PET-OMATPES (a learned potential that was trained on r2SCAN), at its own relaxed structure and not DFT's predicts that TaNi3 (P2_1/m) has a unit-cell volume (16 atoms) of 192.3 Å³.
MACE-MPA-0 (machine-learned potential) predicts that CsK3AuCl3 (Pm-3m) has a unit-cell volume (Z = 1) of 297.9 Å³ and a volume per atom of 37.23 Å³.
GGA-PBEsol gives K2NaSbCl6 (Fm-3m) a unit-cell volume of 1179 Å³ and a number of atoms in the cell of 40.
r²SCAN predicts that Ba2CdIn7 (P-4m2) has a unit-cell volume (10 atoms) of 298.7 Å³.
r2SCAN+rVV10 predicts that MgSc2S4 (Fd-3m) has a unit-cell volume (Z = 8) of 1201 Å³ and a volume per atom of 21.44 Å³.
GGA-PBEsol predicts that Mg2LiNi (P4/mmm) has a unit-cell volume of 62.30 Å³ and a number of formula units Z of 1.
r2SCAN+U predicts that FeAlO3 (R3c) has a unit-cell volume (hexagonal axes, 30 atoms) of 278.1 Å³ and a volume per atom of 9.270 Å³.
PET-OMAD-S (machine-learned potential) predicts that ordered TiSi0.75Ge0.25 (P2/m) has a unit-cell volume (8 atoms) of 115.7 Å³.
r²SCAN predicts that CoRuGa2 (P4/mmm) has a unit-cell volume of 50.68 Å³ and a number of formula units Z of 1.
HSE gives Zr2TaNbGe2 (Immm) a unit-cell volume of 222.1 Å³, a number of formula units Z of 2 and a volume per atom of 18.51 Å³.
GGA-PBEsol gives ZrW4N5 (I4/m) a unit-cell volume of 210.7 Å³ and a number of atoms in the cell of 20.
PET-OMat-S (machine-learned potential) gives ordered HgS0.6Se0.4 (R3m) a unit-cell volume (hexagonal axes, 30 atoms) of 854.8 Å³ and a volume per atom of 28.49 Å³.
r2SCAN+rVV10 predicts that Ru4NiPt3P4 (P-43m) has a unit-cell volume of 168.2 Å³ and a number of formula units Z of 1.
CHGNet 0.3.0 (machine-learned potential) predicts that BaCaNb2O6 (P4/mmm) has a unit-cell volume of 138.9 Å³, a number of formula units Z of 1 and a volume per atom of 13.89 Å³.
r²SCAN gives BiCuF6 (P-31c) a unit-cell volume of 226.7 Å³, a number of formula units Z of 2 and a volume per atom of 14.17 Å³.
r²SCAN predicts that ZnSiAsP (I212121) has a unit-cell volume (Z = 4) of 322.3 Å³ and a volume per atom of 20.14 Å³.
r2SCAN+rVV10 gives HgPo (P6_3/mmc) a unit-cell volume (4 atoms) of 120.6 Å³ and a volume per atom of 30.16 Å³.
r²SCAN gives Sc2Zn2Ga (P4/mbm) a unit-cell volume (Z = 2) of 181.4 Å³.
r²SCAN gives Ni7Ge8 (P2/m) a unit-cell volume (Z = 1) of 204.6 Å³ and a volume per atom of 13.64 Å³.
PET-OMAD-S (machine-learned potential) predicts that Sc4SeN3 (Pm-3m) has a unit-cell volume (8 atoms) of 106.9 Å³.
r²SCAN gives Ti2Rh6B (Fm-3m) a unit-cell volume of 481.0 Å³ and a number of formula units Z of 4.
PW91 gives lonsdaleite Si a unit-cell volume (4 atoms) of 81.70 Å³ and a volume per atom of 20.42 Å³.
GGA-PBEsol predicts that Co2RuSi6 (P-3m1) has a unit-cell volume of 119.8 Å³, a number of formula units Z of 1 and a volume per atom of 13.31 Å³.
r²SCAN gives Pb2Cu2OF6 (P1) a unit-cell volume of 322.1 Å³ and a number of formula units Z of 2.